Computed values

With PBEsol on HSE06 bands + SOC, we obtain for hole transport in moissanite-6H (SiC) a μ_drift (300 K) of 130 cm²/Vs, a weighted mobility (T = 300 K) of 370 cm²/Vs, a diffusion coefficient D at room temperature of 3.4 cm²/s, a momentum relaxation time at room temperature of 92 fs, an acoustic phonon contribution to resistivity (to the nearest 5%) of 30 and a m*_cond(300 K) of 1.3 m0.